First-principles data

Formula	Space group	System	Theory	Remark	Result
Cu₄Pd₈Sr	I4/mmm	(001) facet	r2SCAN	-	work function φ 4.4 eV
Ga₇Pd₅Y	Imm2	-	r2SCAN	-	Y 4d partial density of states at the Fermi level per eV per Y atom 0.67; Pd 4d partial density of states at the Fermi level per eV per Pd atom 0.27; Ga 4s partial density of states at the Fermi level per eV per Ga atom 0.043; Ga 4p partial density of states at the Fermi level per eV per Ga atom 0.25
β-lithium boron nitride	-	Co-for-Li substitution, Wyck. 4e, frac. coords [0.24, 0.21, 0.31]	r2SCAN with HSE06 band edges	-	double acceptor level (-1/-2) above E_v 4.05 eV; double acceptor level (-1/-2) below E_c 0.65 eV
SrAgGa	P-6m2	(11-22) surface, ending in SrAgGa over SrAgGa	r2SCAN	-	work function φ 2.9 eV
Ca3Ni8Sn	R3m	-	r2SCAN+SOC	-	net spin magnetization 0.09 T
Cs₂F₆Te	P-3m1	-	r2SCAN	-	splitting of the top two valence bands 2.71 eV
BeGeAsP	Cc	-	HSE06+SOC	-	intrinsic electron or hole concentration at 900 K 1.3e+16 cm⁻³
BiCu₂GaSe₄	I-42m	-	r2SCAN and r2SCAN+rVV10	-	low-frequency dielectric constant 16
CuGaSe₄Si	Ama2	-	LDA	doubtful: it includes the strain energy of another functional's geometry	ΔH_f -0.3 eV atom⁻¹
BGa₃InSb₅	R3m	-	PET-MAD-S 1.6 (machine-learned potential)	-	compression modulus 52 GPa
MoSe₃TeW	P3m1	-	r2SCAN+rVV10	-	m_e* (∥ ab) 0.51 m_e
N₃NbSr₂	C2/c	Nb self-interstitial	DD-RSH-CAM	-	transition level (+5/+3) above E_v 1.40 eV; transition level (+5/+3) below E_c 2.48 eV; triple donor level (+3/+2) above E_v 1.91 eV; triple donor level (+3/+2) below E_c 1.97 eV; double donor level (+2/+1) above E_v 2.16 eV; double donor level (+2/+1) below E_c 1.72 eV
BiGaSe₅Sr₂	Cmc2₁	T = 600 K	r2SCAN+rVV10	-	median mean free path of heat-carrying phonons 7.5 nm; median group velocity of heat-carrying phonons 1.6 km s⁻¹; κ-weighted median phonon relaxation time 4.5 ps
AuOTiZr₂	P4/mmm	-	r2SCAN	-	N(E_F) with SOC 0.49 per eV per atom
GaPd₁₄Rh	Amm2	-	r2SCAN	-	resistivity–mean free path product along the worst axis 17.4 ×10⁻¹⁶ Ω m²; transport spin polarization 12 %
Rb2CaH4	I4/mmm	-	r2SCAN	-	√⟨u_c²⟩ of Rb at 298 K 0.147 Å; rms thermal displacement of Rb atoms normal to the c axis at 298 K 0.163 Å; √⟨u_c²⟩ of Ca at 298 K 0.127 Å; rms thermal displacement of Ca atoms normal to the c axis at 298 K 0.109 Å; √⟨u_c²⟩ of H at 298 K 0.206 Å; rms thermal displacement of H atoms normal to the c axis at 298 K 0.215 Å